DFT results

Formula, Symmetry, Method, Average volume per atom [A^3/atom]
ZnHfPtPd, "F-43m, No. 216", r2SCAN, 16.1
IrV2Se6, "P-1, No. 2", r²SCAN+rVV10, 20.9
Pr2SeS2, "P-3m1, No. 164", HSE06, 27.4
CuAl8, "I4/mmm, No. 139", r2SCAN, 15.4